Computed values

When orthorhombic Ti₂HgSrO₆ (Pmc2₁) is calculated with r2SCAN, the volume of the conventional unit cell is 237.4 Å³, the number of formula units Z is 2 and the volume per atom is 11.87 Å³.

We ran HSE06 on orthorhombic Pt₄Zr₂HfGe₂Si₂ (Immm) and found that its volume of the conventional unit cell is 362.8 Å³, its number of formula units Z is 2 and its volume per atom is 16.49 Å³.

We ran LDA on orthorhombic Ta₃HfSi₄ (Pmma) and found that its volume of the conventional unit cell (Z = 2) is 249.8 Å³.

We ran PBE+D3(BJ) on trigonal Sn₂ZrS₃Se₃ (P3m1) and found that its volume of the conventional unit cell (Z = 1) is 210.9 Å³.